Simulation summary

r²SCAN gives NiBe (nickel beryllide) (Pm-3m, No. 221) (remark: the magnetic order is undecided) a net magnetic moment of 0.07 μB per formula unit.
WC gives Fe3CoAl4 (P4/mmm) (remark: other calculations of this phase find no net moment) a net magnetic moment of 1.78 μB per formula unit.
r²SCAN predicts that Ce3NCl3 (P2_1/m, No. 11) has a net magnetic moment of 3.49 μB per formula unit.
r²SCAN+rVV10 predicts that ZnCu2S2 (I-42d, No. 122) has a net magnetic moment of 0.00 μB per formula unit.
r²SCANh predicts that ZrHf2YN5 (Cmcm, No. 63) has a net magnetic moment of 0.00 μB per formula unit.
r²SCAN gives CrRbS2O8 (P-3, No. 147) a net magnetic moment of 3.0 μB per formula unit.
r²SCAN+rVV10 gives RhNaCs2F6 (R-3m, No. 166) a net magnetic moment of 0.00 μB per formula unit.
PBE gives FeSi (iron monosilicide) (Fm-3m, No. 225) (remark: not the ground state) a net magnetic moment of 1.34 μB per formula unit.
r²SCAN predicts that NaBiP2Se6 (P21) has a net magnetic moment of 0.00 μB per formula unit.
r²SCAN gives Tl5Na3S8 (P422, No. 89) a net magnetic moment of 0.00 μB per formula unit.
r²SCAN gives Co4HfB4 (P4_2/n, No. 86) a net magnetic moment of 0.00 μB per formula unit.
r²SCAN+rVV10 gives RbCrSe2 (R-3m) a net magnetic moment of 3.0 μB per formula unit.
PBE gives BaY2PdO5 (P4/mbm) a net magnetic moment of 0.00 μB per formula unit.
PBEsol predicts that LiNi3 (Pm-3m) has a net magnetic moment of 1.33 μB per formula unit.
r²SCAN predicts that PdTbSb2 (P4/nmm, No. 129) (remark: 4f moments left out) has a net magnetic moment of 0.00 μB per formula unit.
r²SCAN+rVV10 predicts that OsMn4Si (P2/m, No. 10) (remark: another spin order may be lower) has a net magnetic moment of 12.73 μB per formula unit.
r²SCAN+rVV10 gives calcium metaborate(I) a net magnetic moment of 0.00 μB per formula unit.
r²SCAN predicts that Mn5Co3B32 (P2/m) (remark: the magnetic order is undecided) has a net magnetic moment of 5.34 μB per formula unit.
r²SCAN predicts that B27 titanium monosilicide has a net magnetic moment of 0.00 μB per formula unit.
revPBE predicts that Ti2Na2Sb2O (I4/mmm, No. 139) (remark: in its own antiferromagnetic order) has a net magnetic moment of 0.00 μB per formula unit.
r²SCAN predicts that MnRh2O4 (Fd-3m) has a net magnetic moment of 0.00 μB per formula unit.
HSE06 gives Ni3CoFe8 (C2/m, No. 12) (remark: another spin order may be lower) a net magnetic moment of 30.15 μB per formula unit.
HSE06+D3 predicts that marokite (Mn2CaO4) (remark: in its own antiferromagnetic order) has a net magnetic moment of 0.00 μB per formula unit.
HSE06 predicts that La3CsO5 (Pnma, No. 62) has a net magnetic moment of 0.00 μB per formula unit.
r²SCAN predicts that CaPt (P213) has a net magnetic moment of 0.00 μB per formula unit.
r²SCAN+D3(BJ) gives CuC2N2S2 (P-1, No. 2) (remark: not the ground state) a net magnetic moment of 1.00 μB per formula unit.
r²SCAN predicts that V12GaO30 (Pmm2, No. 25) (remark: the magnetic order is undecided) has a net magnetic moment of 1.00 μB per formula unit.
r²SCAN gives PbSc2Li (I4/mmm, No. 139) a net magnetic moment of 0.00 μB per formula unit.
r²SCAN+U gives Ni4LiO5 (C2/m, No. 12) a net magnetic moment of 1.0 μB per formula unit.
r²SCAN gives NbCr2 (P63/mmc) a net magnetic moment of 0.00 μB per formula unit.
PBEsol predicts that GaCoFeV (F-43m, No. 216) (remark: other calculations of this phase find no net moment) has a net magnetic moment of 0.98 μB per formula unit.
r²SCAN+U predicts that V2In2O7 (Fd-3m, No. 227) has a net magnetic moment of 2.00 μB per formula unit.